First-principles data

LaRh2Si2N in I4/mmm, (1 0 0) facet, 6.0 Å thick film / HSE06 / computed bandgap 0.00 eV
Th2Au3Zn in Imm2 / r2SCAN / Th 6d projected DOS at the Fermi level (states/eV per Th atom) 0.91 / Th 5f projected DOS at the Fermi level (states/eV per Th atom) 0.30 / Au 5d projected DOS at the Fermi level (states/eV per Au atom) 0.071 / Zn 3d projected DOS at the Fermi level (states/eV per Zn atom) 0.009
Bi4MnSe7 in C2/m / r2SCAN+rVV10 / Curie–Weiss θ -80 K
CuNi5Br12 in C2/m / r2SCAN+U+rVV10 / electric field gradient (EFG) Vzz at copper nuclei 18.2 ×10²¹ V/m² / EFG asymmetry parameter η at the Cu site 0.02 / absolute value of the nuclear quadrupole coupling constant of copper 96.6 MHz / highest-frequency Cu NQR line 48.3 MHz
Fm-3m ErSb(100) on Immm RbO(001) / r2SCAN+rVV10 / shortest distance across the interface 3.74 Å / interfacial dipole shift 2.82 eV
Zr5Pb3Si in P63/mcm / r2SCAN / density of states at the Fermi level with spin-orbit coupling 0.59 per eV per atom
Ca2AlNbO6 in C2/m / SevenNet-0 (machine-learned potential) / compression modulus 167 GPa
Mg14ZrZn in P-6m2 / r2SCAN / Drude plasma energy ħΩ_p 3.92 eV / Fermi-surface rms average of vF 5.42 ×10⁵ m/s / ρλ 19.5 ×10⁻¹⁶ Ω m² / lowest Drude plasma frequency 3.22 eV / maximum Drude plasma frequency 4.23 eV / ρ × λ (best axis) 17.1 ×10⁻¹⁶ Ω m²